{"compound": "Pb6SeS5", "space_group": "P-62m", "method": "r2SCAN", "remark": "doubtful: the cell and its end members may not have kept one structure", "energy relative to the composition-weighted average of PbS and PbSe in their P63/mmc forms [meV/atom]": 3.207}